ScInGaAlAs4 [Pm] was studied in GGA-PBEsol, where its unit cell volume equals 202.9 Å³ and its number of atoms in the cell equals 8.

ErPd2In [Fm-3m] was studied in CHGNet 0.3.0 (machine-learned potential), where its unit cell volume equals 310.4 Å³ and its number of atoms in the cell equals 16.

C15 ZrCo2 was studied in LDA, where its unit cell volume (Z = 8) equals 306.1 Å³.

Within r²SCAN, tetragonal Cd1 Mg1 Sc8 Zr2 [I4/mmm] is found to have a unit cell volume of 569.5 Å³, a number of atoms in the cell of 24 and a volume per atom of 23.73 Å³.